Calculations on cubic potassium calcium fluoride with r2SCAN yield a unit cell volume of 86.72 Å³, a number of formula units Z of 1 and a volume per atom of 17.34 Å³.
Calculations on Ga3AlN2Sb2 in Cmm2 with r²SCAN-L yield a unit cell volume of 299.7 Å³, a number of atoms in the cell of 16 and a volume per atom of 18.73 Å³.